Simulation summary

Task: estimate the r2SCAN + SOC result for TlMnSbCl6 (P312).
Answer: magnetic anisotropy energy (MAE) 0.0075 meV per magnetic atom

Task: estimate the r2SCAN+rVV10 with HSE06 band edges result for the point defect F_O in C₆H₅K₂NaO₇ (P1̄) (2i site at (0.41, 0.09, 0.2), in equilibrium with the host's decomposition products) (remark: further charges may be stable).
Answer: ΔHf (EF = E_VBM + Eg/2) 1.45 eV